First-principles data

When Fe₂Pt₃Ni₃ [P-4m2] is calculated with PBEsol (remark: another spin order may be lower), the total magnetic moment per formula unit is 9.49 μB. We ran r2SCAN+rVV10 on CoHfS₃ [R-3] and found that its total magnetic moment per formula unit is 0.00 μB. We ran r2SCAN+rVV10 on KNa2(BF4)F2 [I-4m2] and found that its total magnetic moment per formula unit is 0.00 μB. When SrWN₃ [P1] is calculated with r²SCAN, the total magnetic moment per formula unit is 0.00 μB. We ran PBEsol on CoPd [R-3m] and found that its total magnetic moment per formula unit is 2.17 μB. We ran r2SCAN+U on LiWO₃ [Pnma] and found that its total magnetic moment per formula unit is 0.00 μB. When Mg14CoMnO16 [Pmmm] is calculated with r2SCAN+U, the total magnetic moment per formula unit is 0.00 μB. When LaFe3In6 [Pmmn] is calculated with PBE (remark: another spin order may be lower), the total magnetic moment per formula unit is 2.35 μB. We ran r2SCAN+rVV10 on Rb₂NaP [P6₃/mmc] and found that its total magnetic moment per formula unit is 0.00 μB. We ran PBEsol+SOC on WCo₂ [Fd-3m] (remark: another spin order may be lower) and found that its total magnetic moment per formula unit is 0.85 μB. When LaFeGa₃ [I4mm] is calculated with r²SCAN (remark: another spin order may be lower), the total magnetic moment per formula unit is 2.72 μB. When Nb₄Ge₃ [I-43d] is calculated with r²SCAN, the total magnetic moment per formula unit is 0.00 μB. We ran PBE on NaInTe₂ [I-42d] and found that its total magnetic moment per formula unit is 0.00 μB. We ran r²SCAN on AgO₂ [P4₂/mmc] and found that its total magnetic moment per formula unit is 0.00 μB. We ran r²SCAN on ScNi₂Si [Fm-3m] and found that its total magnetic moment per formula unit is 0.00 μB. When Lu₂UO₆ [P4₂/mnm] is calculated with PBE, the total magnetic moment per formula unit is 0.00 μB. When Pr₂MgCrO₆ [P-1] is calculated with HSE06 (remark: 4f moments left out), the total magnetic moment per formula unit is 0.00 μB. We ran r²SCAN on Ta₂Fe₃Co [P6₃/mmc] and found that its total magnetic moment per formula unit is 8.20 μB. We ran r²SCAN on Tb2Co2Al [Immm] (remark: 4f moments left out) and found that its total magnetic moment per formula unit is 0.00 μB. We ran r²SCAN on Sc₂HfFe₅Co [R-3m] and found that its total magnetic moment per formula unit is 10.50 μB. We ran WC on WMoCo6 [P-6m2] (remark: other calculations of this phase find no net moment) and found that its total magnetic moment per formula unit is 1.76 μB. When Ni2In-type Mn₂Sn is calculated with PBE (remark: other calculations of this phase find no net moment), the total magnetic moment per formula unit is 6.01 μB. We ran r²SCAN on PdPt3 [I4/mmm] and found that its total magnetic moment per formula unit is 1.49 μB. When Na₃LiMg₄Al₂(PO₄)₆ [C2] is calculated with r²SCAN, the total magnetic moment per formula unit is 0.00 μB. When VPt₂SSe₅ [P3m1] is calculated with BEEF-vdW (remark: doubtful: it relaxed to a cell whose proportions differ from the given one's by over 8%; another spin order may be lower), the total magnetic moment per formula unit is 1.15 μB. When Rb₂V₂Br₅Cl [Amm2] is calculated with vdW-DF2 (remark: not the ground state), the total magnetic moment per formula unit is 6.0 μB. When SrZrN₂ [R-3m] is calculated with HSE06, the total magnetic moment per formula unit is 0.00 μB. When L12 Pd₃Fe [Pm-3m] is calculated with r²SCAN, the total magnetic moment per formula unit is 4.45 μB. When HfTi₂WO₈ [Imm2] is calculated with LDA (remark: another spin order may be lower), the total magnetic moment per formula unit is 1.20 μB. When PbSbO₂Br [Cmcm] is calculated with r2SCAN+rVV10, the total magnetic moment per formula unit is 0.00 μB. We ran r2SCAN+rVV10 on Ba₃PbSe₄ [Pm-3m] and found that its total magnetic moment per formula unit is 0.00 μB. When Ti₂VMo₂ [R-3m] is calculated with r2SCAN+rVV10 (remark: the magnetic order is undecided), the total magnetic moment per formula unit is 0.61 μB.